{"formula": "Be3AsN", "sg": "Pm-3m, #221", "xc": "HSE06 hybrid DFT", "theoretical band gap Eg [eV]": 1.39}
{"formula": "Al2ZnSe4", "sg": "Pm, #6", "xc": "r²SCAN+rVV10", "electric field gradient (EFG) Vzz at zinc nuclei [×10²¹ V/m²]": 3.28, "quadrupole asymmetry parameter for zinc": 0.47, "modulus of the zinc nuclear quadrupole coupling e²Qq/h [MHz]": 9.68, "highest NQR transition frequency for Zn [MHz]": 2.79}
{"formula": "AlLa3Se6", "sg": "Cmc21, #36", "xc": "r²SCAN and r²SCAN+rVV10", "high-frequency dielectric constant ε∞": 6.31, "ionic permittivity": 6.69, "RI": 2.51, "birefringence Δn": 0.053, "sub-bandgap reflectance": 0.185, "electronic polarizability [Å³ per formula unit]": 44.5}
{"formula": "Cs3AlAs2", "sg": "P21/c", "xc": "HSE06 hybrid DFT", "theoretical direct gap Eg^dir [eV]": 1.57, "theoretical band gap with SOC [eV]": 1.55}
{"formula": "Tb2S2IBr", "sg": "Pmm2", "xc": "r²SCAN+rVV10", "remark": "4f levels left out", "energy above the hull (EAH) [meV atom⁻¹]": 12, "density [g/cm^3]": 5.14, "SOC-corrected formation energy [eV/atom]": -2.175}
{"formula": "VRu3Si2", "sg": "P4/mmm", "xc": "r2SCAN meta-GGA", "average Bader charge of V [e]": 1.11, "average Bader charge of Ru [e]": -0.87, "average Bader charge of Si [e]": 0.76}
{"formula": "Ca3N2", "sg": "C2/m", "xc": "r2SCAN meta-GGA", "cell volume per atom [Å³/atom]": 17.1}
{"formula": "V3ScO9", "sg": "C2/c, #15", "xc": "r²SCAN+U, from the elastic constants", "polycrystalline longitudinal sound velocity [km s⁻¹]": 4.97, "polycrystalline shear wave velocity vs [km s⁻¹]": 2.98, "Debye temperature θD calculated from elastic constants [K]": 382}
{"formula": "Tc5Si3(110) surface", "sg": "I4/mcm, #140", "xc": "DFT (PBEsol)", "workfunction [eV]": 4.85}
{"formula": "MnSrBaTe3", "sg": "Pnma, #62", "xc": "r²SCAN+rVV10", "me*[010] [m₀]": 0.40, "effective electron mass in the a direction [m₀]": 0.96, "electron mass parallel to the c-axis [m₀]": 1.0}
{"formula": "Zn4Au2Ca", "sg": "P42/mnm, #136", "xc": "r2SCAN meta-GGA", "hyperbolic bandwidth [eV]": 0.00, "mean imaginary dielectric constant ε₂ due to interband transitions at wavelengths of 800 to 2500 nm": 39}
{"formula": "Na4MgS6C6N6", "sg": "P-31c, #163", "xc": "r2SCAN meta-GGA", "energy above the hull (EAH) [meV atom⁻¹]": 93, "cohesive energy of the solid [eV/atom]": 4.68, "density [g/cm^3]": 1.74}
{"formula": "Li4Si2Se3S3", "sg": "P1, #1", "xc": "DFT (PBEsol)", "polycrystalline P-wave velocity [km s⁻¹]": 4.363, "vt (polycrystal) [km s⁻¹]": 2.186, "Debye temperature ΘD from the average sound velocity [K]": 265.3}
{"formula": "PN2Cl5", "sg": "P1, #1", "xc": "PET-MAD-S 1.6+D3(BJ) (machine-learned potential)", "GH [GPa]": 2.89, "modulus of elasticity (Hill average) [GPa]": 7.46, "Poisson's ratio (Voigt–Reuss–Hill average)": 0.292}
{"formula": "CuNd2O4", "sg": "Cmce, #64", "xc": "r2SCAN meta-GGA", "electron DOS effective mass [m₀]": 4.1, "Nc at room temperature [cm^-3]": 2.1e+20, "spacing of the two lowest conduction bands in the spin channel of the CBM [eV]": 2.75, "effective hole mass [m₀]": 1.4, "mdh* [m₀]": 4.8, "VB effective density of states at room temperature [cm^-3]": 2.7e+20}
{"formula": "NbRhGe", "sg": "F-43m", "xc": "r²SCAN + SOC", "remark": "The undoped crystal's own electrons and holes change the coefficient by 10 μV/K or more up to 10¹⁹ per cm³ at 900 K, and the second set's often at heavier doping and lower temperature too. Those values hang on the gap, and on giving electrons and holes the same relaxation time. HSE06 gives these bands a gap of 1.33 eV", "intrinsic conductivity per unit relaxation time (σ/τ) at T = 600 K [×10¹⁸ per Ω m s]": 0.0025, "intrinsic conductivity per unit relaxation time (σ/τ) at T = 900 K [×10¹⁸ per Ω m s]": 0.089}
{"formula": "AlInZr6", "sg": "Pm-3, #200", "xc": "DFT (PBEsol)", "min. optical phonon freq. at Γ (imag. as negative) [cm^-1]": 108.0, "electron-phonon interaction constant lambda": 0.645, "electron MFP at room temperature [nm]": 2.690}
{"formula": "CsAg2TcCl8", "sg": "P-1", "xc": "r²SCAN+rVV10", "electric field gradient (EFG) Vzz at technetium nuclei [×10²¹ V/m²]": 1.75, "quadrupole asymmetry parameter for technetium": 0.42, "modulus of the technetium nuclear quadrupole coupling e²Qq/h [MHz]": 5.45, "highest NQR transition frequency for Tc [MHz]": 0.896}
{"formula": "4H-SiC(000-1) with a TiNi2Ga overlayer", "xc": "r2SCAN meta-GGA", "interfacial energy σ [J/m²]": 1.78}
{"formula": "Ba2HgZnO2Se2", "sg": "P3m1", "xc": "r2SCAN meta-GGA", "electron eff. mass (ab plane) [m₀]": 0.17, "electron mass parallel to the c-axis [m₀]": 0.63}
{"formula": "rhombohedral Ga2O3(01-12)/rhombohedral Al2O3(01-12) junction, lattice match 2", "xc": "r²SCAN+rVV10", "work of separation W_sep [J/m²]": 4.04, "shortest distance across the interface [Å]": 1.86, "interfacial dipole energy [eV]": 0.201}
{"formula": "Al3ScGe3", "sg": "R-3, #148", "xc": "r2SCAN meta-GGA", "incompressibility [GPa]": 69}
{"formula": "PtRb2H6", "sg": "Fm-3m, #225", "xc": "r2SCAN meta-GGA", "vibrational contribution to the free energy at 50 K [meV atom⁻¹]": 143, "vibrational contribution to the free energy at 100 K [meV atom⁻¹]": 140, "vibrational contribution to the free energy at 200 K [meV atom⁻¹]": 127, "vibrational contribution to the free energy at 298 K [meV atom⁻¹]": 108, "vibrational contribution to the free energy at 600 K [meV atom⁻¹]": 27, "vibrational contribution to the free energy at 1000 K [meV atom⁻¹]": -124}
{"formula": "CdAg2SiTe3S", "sg": "Cm, #8", "xc": "HSE06 hybrid DFT", "theoretical band gap Eg [eV]": 1.19}